- As2InPd7 [I4/mmm]: DFT (r2SCAN) interband imaginary permittivity ε″ at 0.5 eV 49, interband imaginary permittivity ε″ at 0.75 eV 38, interband imaginary permittivity ε″ at 1 eV 41, interband imaginary permittivity ε″ at 1.25 eV 44, interband imaginary permittivity ε″ at 1.5 eV 29, interband imaginary permittivity ε″ at 2 eV 18